AgPbInS3 (Cm) by r²SCAN => ⟨d⟩ from the Pb site to its 4 NNs 2.858 Å
Ba2Zn2ClF7 (P21/m) by r2SCAN + spin-orbit coupling => VB spin splitting 0.00 meV, k-linear spin-splitting coefficient of the valence band 0.00 eV Å, conduction-electron spin splitting 0.00 meV, k-linear conduction-band spin-splitting coefficient 0.00 eV Å
Al5N2P2As (R3m), uniaxial strain ∥ [1-100]: -1% by DFT-LDA => DOS near E_F (about ±0.2 eV) 0.060 states/eV per atom
SrTl3 (Pm-3m) by r²SCAN => mean net atomic charge of Sr from Bader analysis 1.33 e, mean net atomic charge of Tl from Bader analysis -0.44 e
PtSi (011) on a RbSmSe2 (0001) substrate, fit 2 by r2SCAN+rVV10 with HSE06 band edges (remark: this method failed a lab check: a barrier's change between two metals on one substrate; 4f levels left out) => φ_Bn 2.47 eV, φ_Bp 0.0409 eV
ZnIn5S8 (F-43m) by r²SCAN => transition temperature T_c calculated with μ* set to 0.10 2.0 K, transition temperature T_c calculated with μ* set to 0.16 0.63 K
AgCuP2S6 (C2/c) by r²SCAN => hole effective mass m_h* at 19° from the (100) normal 1.1 mₑ, hole band mass in a direction inclined at 19° to [001] 3.1 mₑ, b-axis hole mass m_h,b 6.8 mₑ
Cs2MnP4O12 (P21/c) by r2SCAN+U shifted to the HSE06 gap => n(0) 1.59, electronic part of the relative permittivity (ε_el) 2.51, optical constant n at 589 nm 1.60, long-wavelength birefringence 0.017, optical birefringence at 589 nm 0.018, V-number 74